We ran r2SCAN on IrCoMnGe (R-3m, no. 166) and found that its unit cell volume (hexagonal axes, 24 atoms) is 309.8 Å³ and its volume per atom is 12.91 Å³.
When Bi₂Ni₉Mo (P4/mmm, no. 123) is calculated with r2SCAN, the unit cell volume is 157.6 Å³, the number of formula units Z is 1 and the volume per atom is 13.13 Å³.
When MnMoC (Pmn2₁, no. 31) is calculated with r2SCAN, the unit cell volume is 69.66 Å³ and the number of atoms in the cell is 6.
When SnTl₂SeS₂ (C2/m, no. 12) is calculated with r2SCAN, the unit cell volume (24 atoms) is 702.5 Å³ and the volume per atom is 29.27 Å³.
We ran MACE-MPA-0 (machine-learned potential) on BiAg₂PO₆ (R3, no. 146) and found that its unit cell volume (hexagonal axes, Z = 3) is 403.4 Å³.
We ran r2SCAN on tetragonal AgTmTe₂ and found that its unit cell volume is 236.9 Å³ and its number of atoms in the cell is 8.
We ran r²SCAN+rVV10 on PbSb2S4 (R-3m) and found that its unit cell volume (hexagonal axes) is 521.1 Å³ and its number of formula units Z is 3.
When Zn₂CaLi (F-43m, no. 216) is calculated with PBEsol, the unit cell volume is 293.5 Å³ and the number of atoms in the cell is 16.
We ran HSE06 on chalcopyrite AlCuSe₂ (I-42d, no. 122) and found that its unit cell volume (Z = 4) is 350.2 Å³.
We ran MACE-MPA-0 (machine-learned potential) on AlAgCoTa (F-43m, no. 216) and found that its unit cell volume is 239.5 Å³ and its number of atoms in the cell is 16.
We ran SevenNet-0 (machine-learned potential) on GaAl3As2SbP (Pm) and found that its unit cell volume is 192.8 Å³ and its number of atoms in the cell is 8.
We ran PET-OMAD-S (machine-learned potential) on Y₃MgSi₂ (P4/mmm, no. 123) and found that its unit cell volume is 135.6 Å³, its number of formula units Z is 1 and its volume per atom is 22.60 Å³.
When Zn₅CdSe₄Te₂ (P31m, no. 157) is calculated with r2SCAN, the unit cell volume (Z = 1) is 305.0 Å³.
When Cd₆AgAu (R-3m, no. 166) is calculated with PET-OMat-S (machine-learned potential), the unit cell volume (hexagonal axes, 24 atoms) is 494.5 Å³ and the volume per atom is 20.61 Å³.
When PtSe₂ (R-3m, no. 166) is calculated with r²SCAN+D4, the unit cell volume (hexagonal axes, Z = 3) is 205.5 Å³.
We ran r2SCAN on Ag2CoSe2 (Ibam) and found that its unit cell volume is 396.6 Å³ and its number of formula units Z is 4.